1. rhombohedral sodium magnesium cadmium fluoride Na2MgCdF6 [R3, #146]: DFT-r2SCAN cell volume V (hexagonal axes, 30 atoms) 386.1 Å³
2. trigonal WMo3S3Se5 [P3m1, #156]: PET-MAD-S 1.6+D3(BJ) (machine-learned potential) conventional cell volume 234.6 Å³, number of atoms in the cell 12
3. beta-Sn [I41/amd]: DFT-r2SCAN unit-cell volume 110.3 Å³, number of atoms in the cell 4
4. rhombohedral Hf2CO [R3m, #160]: DFT-r2SCAN unit-cell volume (hexagonal axes) 183.3 Å³, number of formula units Z 3
5. cubic cobalt copper iron oxide CoCuFe4O8 [F-43m, #216]: DFT-PBEsol unit cell volume (Z = 4) 518.3 Å³, volume per atom 9.255 Å³
6. CsBH2F2 [P1]: DFT-r2SCAN cell volume V 209.1 Å³, number of atoms in the cell 12
7. wurtzite InAs [P63mc]: GFN1-xTB (tight binding) cell volume 112.4 Å³, number of atoms in the cell 4
8. tetragonal lead copper cadmium oxide Pb2CuCdO4 [P4/mmm, #123]: DFT-PBE unit cell volume 137.6 Å³, number of atoms in the cell 8
9. rhombohedral strontium titanium oxide SrTiO3 [R3m, #160]: DFT-PBEsol volume of the conventional unit cell (hexagonal axes) 178.0 Å³, number of atoms in the cell 15
10. tetragonal Y2O(SeO3)2 [I4/m, #87]: DFT-r2SCAN cell volume 768.2 Å³, number of formula units Z 4
11. monoclinic cadmium mercury zinc sulfide Cd2HgZnS4 [Cm, #8]: MACE-MPA-0 (machine-learned potential) volume of the unit cell 397.0 Å³, number of formula units Z 2, volume per atom 24.82 Å³
12. hexagonal tantalum niobium carbide Ta2NbC3 [P-6, #174]: PET-OMat-S (machine-learned potential) cell volume (6 atoms) 73.94 Å³
13. monoclinic Sc4AlSeS2 [P2/m, #10]: PET-OMAD-S (machine-learned potential) unit-cell volume (Z = 1) 149.9 Å³
14. orthorhombic P2O3F4 [Pcca, #54]: r²SCAN+rVV10 conventional cell volume (Z = 4) 480.2 Å³
15. KHoS2 [R-3m]: r²SCAN+rVV10 unit-cell volume (hexagonal axes, 12 atoms) 301.3 Å³
16. tetragonal SrPdAuAsSb [P4/nmm, #129]: DFT-PBEsol cell volume (Z = 2) 223.3 Å³
17. tetragonal gallium vanadium oxide GaVO4 [I41/amd, #141]: MS2 volume of the unit cell (24 atoms) 276.4 Å³, volume per atom 11.52 Å³
18. monoclinic francium iron tin oxide FrFeSn2O6 [P2/m, #10]: r²SCAN+U unit cell volume (Z = 2) 376.2 Å³, volume per atom 18.81 Å³
19. rhombohedral intermetallic Pb5Sn3 [R3m, #160]: DFT-PBEsol cell volume (hexagonal axes, Z = 3) 933.9 Å³
20. KAg3F6 [Cmmm]: DFT-r2SCAN volume of the conventional unit cell 331.2 Å³, number of atoms in the cell 20
21. monoclinic Bi2TaPO8 [Cm, #8]: DFT-PBE volume of the unit cell 302.4 Å³, number of atoms in the cell 24
22. Ti2BS [R-3m]: DFT-PBEsol volume of the unit cell (hexagonal axes) 155.2 Å³, number of formula units Z 3
23. cubic intermetallic Ti7Co [Pm-3, #200]: DFT-r2SCAN unit cell volume (Z = 1) 127.6 Å³
24. cubic intermetallic Fe4Co3Pd [Im-3m, #229]: DFT-PBEsol unit cell volume 186.7 Å³, number of formula units Z 2